When Li2GeSiS4 (space group Fmm2) is calculated with SOGGA, the mean electronic relative permittivity is 6.842 and the long-wavelength refractive index (mean over directions) is 2.616.
When monoclinic Sr2GeSb2 (space group P2_1/c) is calculated with r2SCAN+rVV10, the hole mass (at 20° from the normal to the ab plane) is 0.62 m_e, the hole mass (along b) is 0.74 m_e and the hole mass (at 14° from [10−1]) is 1.4 m_e.
When orthorhombic PtRb2ClF3 (space group Amm2) is calculated with r²SCAN, the cohesive energy with spin-orbit coupling is 3.64 eV/atom.
When hexagonal IrMo3Zr2 (space group P6_3/mmc) is calculated with r²SCAN, the resistivity times mean free path along worst axis is 12.6 ×10⁻¹⁶ Ω m².
We ran RPA@r2SCAN on PtAg3 (space group P63/mmc) (started as P63/mmc) and found that its energy of formation is 0.2 eV/atom.
When orthorhombic Ga2YLaO6 (space group Pmc2_1) (at 600 kelvin) is calculated with r²SCAN, the frequency below which heat is carried (50%) is 64 cm-1 and the frequency below which heat is carried (90%) is 233 cm-1.
When tetragonal RhRuYGe2 (space group I-4m2) is calculated with r²SCAN, the colour CIELAB (L*) is 74, the colour CIELAB (a*) is 3, the colour CIELAB (b*) is 6 and the colour CIELAB (C*) is 7.
When trigonal Be2NaCs3Cl8 (space group P-3m1) is calculated with r2SCAN+rVV10, the field gradient Vzz (Na) is -0.07 ×10²¹ V/m², the field gradient's asymmetry (Na) is 0.00, the quadrupole coupling size (Na) is 0.176 MHz, the highest NQR line (Na) is 0.088 MHz, the field gradient Vzz (Be) is -0.23 ×10²¹ V/m² and the field gradient's asymmetry (Be) is 0.00.
When Y3Cu2In3 (space group P-62m) is calculated with r²SCAN, the calculated band gap is 0.0 eV.
We ran r2SCAN with HSE06 band edges on the Hf2Si/BAs(001) contact (remark: this method failed its lab check) and found that its electron barrier is 1.12 eV and its hole barrier is 0.64 eV.
When monoclinic Cs6Cl5F (space group C2/m) is calculated with HSE, the calculated band gap is 6.3 eV.
We ran r²SCAN on TbCu4Ag (space group F-43m) and found that its mean Bader basin volume (Tb) is 15.5 Å³, its mean Bader basin volume (Cu) is 13.6 Å³ and its mean Bader basin volume (Ag) is 18.8 Å³.